First-principles data

r²SCAN predicts that strontium copper oxide (Sr$_{2}$CuO$_{3}$) [Immm] (600 K) has a cubic force at classical thermal amplitudes (% of harmonic) of 24, a 4ph percentage of the scattering rate of heat-carrying modes of 9 and a percent of lattice heat conduction due to interband phonon tunneling of 8.
r²SCAN gives Sr$_{2}$YCu$_{2}$AlO$_{7}$ [Ima2] (600 K) a cubic force at classical thermal amplitudes (% of harmonic) of 24, a 4ph percentage of the scattering rate of heat-carrying modes of 17 and a percent of lattice heat conduction due to interband phonon tunneling of 42.
r2SCAN+U gives calcium manganese oxide (CaMnO$_{3}$) [R$\bar{3}$] (300 K) a cubic force at classical thermal amplitudes (% of harmonic) of 14, a 4ph percentage of the scattering rate of heat-carrying modes of 3 and a percent of lattice heat conduction due to interband phonon tunneling of 4.
r²SCAN predicts that Y$_{2}$Be$_{2}$SiO$_{7}$ [P$\bar{4}$2$_{1}$m] (300 K) has a cubic force at classical thermal amplitudes (% of harmonic) of 14, a 4ph percentage of the scattering rate of heat-carrying modes of 5 and a percent of lattice heat conduction due to interband phonon tunneling of 8.
r2SCAN+U gives CoMnTeO6 [P42nm] (at 600 K) a cubic force at classical thermal amplitudes (% of harmonic) of 19, a 4ph percentage of the scattering rate of heat-carrying modes of 5 and a percent of lattice heat conduction due to interband phonon tunneling of 5.
r²SCAN predicts that La2CrO2Se2 [P-1] (at 600 K) has a cubic force at classical thermal amplitudes (% of harmonic) of 25, a 4ph percentage of the scattering rate of heat-carrying modes of 24 and a percent of lattice heat conduction due to interband phonon tunneling of 14.
r2SCAN+U gives copper cobalt iron fluoride (CuCoFeF$_{6}$) [P4$_{2}$nm] (300 K) a cubic force at classical thermal amplitudes (% of harmonic) of 24, a 4ph percentage of the scattering rate of heat-carrying modes of 18 and a percent of lattice heat conduction due to interband phonon tunneling of 25.
r2SCAN+U predicts that CrOF$_{3}$ [P4$_{1}$] (300 K) has a cubic force at classical thermal amplitudes (% of harmonic) of 17, a 4ph percentage of the scattering rate of heat-carrying modes of 19 and a percent of lattice heat conduction due to interband phonon tunneling of 25.
r²SCAN gives magnesium scandium rhodium oxide (MgScRhO$_{4}$) [Imma] (300 K) a cubic force at classical thermal amplitudes (% of harmonic) of 16, a 4ph percentage of the scattering rate of heat-carrying modes of 4 and a percent of lattice heat conduction due to interband phonon tunneling of 1.
r2SCAN+U gives NiMnF6 [R-3] (at 600 K) a cubic force at classical thermal amplitudes (% of harmonic) of 24, a 4ph percentage of the scattering rate of heat-carrying modes of 16 and a percent of lattice heat conduction due to interband phonon tunneling of 10.
r²SCAN gives yttrium manganese sulfide (YMnS$_{3}$) [Pnma] (300 K) a cubic force at classical thermal amplitudes (% of harmonic) of 18, a 4ph percentage of the scattering rate of heat-carrying modes of 11 and a percent of lattice heat conduction due to interband phonon tunneling of 20.
r²SCAN predicts that potassium neptunium nitride (KNpN$_{2}$) [C2/m] (300 K) has a cubic force at classical thermal amplitudes (% of harmonic) of 15, a 4ph percentage of the scattering rate of heat-carrying modes of 7 and a percent of lattice heat conduction due to interband phonon tunneling of 1.
r2SCAN+rVV10 predicts that indium telluride (InTe) [P$\bar{6}$m2] (600 K) has a cubic force at classical thermal amplitudes (% of harmonic) of 28, a 4ph percentage of the scattering rate of heat-carrying modes of 28 and a percent of lattice heat conduction due to interband phonon tunneling of 2.
r²SCAN gives FeSi-type RhSn (300 K) a cubic force at classical thermal amplitudes (% of harmonic) of 18, a 4ph percentage of the scattering rate of heat-carrying modes of 8 and a percent of lattice heat conduction due to interband phonon tunneling of 5.
r²SCAN predicts that BaB$_{12}$H$_{12}$ [P31c] (600 K) has a cubic force at classical thermal amplitudes (% of harmonic) of 22.
r²SCAN gives PtSnSe [Pca21] (at 300 K) a cubic force at classical thermal amplitudes (% of harmonic) of 15, a 4ph percentage of the scattering rate of heat-carrying modes of 3 and a percent of lattice heat conduction due to interband phonon tunneling of 1.
r2SCAN+rVV10 predicts that CaY2Te4 [Imma] (at 600 K) has a cubic force at classical thermal amplitudes (% of harmonic) of 28, a 4ph percentage of the scattering rate of heat-carrying modes of 12 and a percent of lattice heat conduction due to interband phonon tunneling of 10.
r²SCAN predicts that high-temperature clinoenstatite (MgSiO$_{3}$) [C2/c] (300 K) has a cubic force at classical thermal amplitudes (% of harmonic) of 13, a 4ph percentage of the scattering rate of heat-carrying modes of 7 and a percent of lattice heat conduction due to interband phonon tunneling of 7.
r²SCAN gives strontium copper zinc phosphide (Sr$_{2}$CuZn$_{2}$P$_{3}$) [P6$_{3}$/mmc] (300 K) a cubic force at classical thermal amplitudes (% of harmonic) of 23, a 4ph percentage of the scattering rate of heat-carrying modes of 8 and a percent of lattice heat conduction due to interband phonon tunneling of 3.
r2SCAN+rVV10 predicts that PaOI$_{2}$ [R3m] (600 K) has a cubic force at classical thermal amplitudes (% of harmonic) of 22, a 4ph percentage of the scattering rate of heat-carrying modes of 16 and a percent of lattice heat conduction due to interband phonon tunneling of 2.
r²SCAN predicts that iridium sulfide (Ir$_{2}$S$_{3}$) [R$\bar{3}$c] (300 K) has a cubic force at classical thermal amplitudes (% of harmonic) of 11, a 4ph percentage of the scattering rate of heat-carrying modes of 3 and a percent of lattice heat conduction due to interband phonon tunneling of 0.00.
r2SCAN+U predicts that orthorhombic LuFeO$_{3}$ (300 K) has a cubic force at classical thermal amplitudes (% of harmonic) of 14, a 4ph percentage of the scattering rate of heat-carrying modes of 14 and a percent of lattice heat conduction due to interband phonon tunneling of 10.
r²SCAN gives cadmium zinc oxide (CdZn$_{2}$O$_{3}$) [Cc] (300 K) a cubic force at classical thermal amplitudes (% of harmonic) of 22, a 4ph percentage of the scattering rate of heat-carrying modes of 11 and a percent of lattice heat conduction due to interband phonon tunneling of 2.
r²SCAN gives B2 NiAl (600 K) a cubic force at classical thermal amplitudes (% of harmonic) of 24, a 4ph percentage of the scattering rate of heat-carrying modes of 19 and a percent of lattice heat conduction due to interband phonon tunneling of 2.